Hg₂STe (space group P3m1); DFT (PBEsol); unit-cell volume: 119.8 Å³; number of formula units Z: 1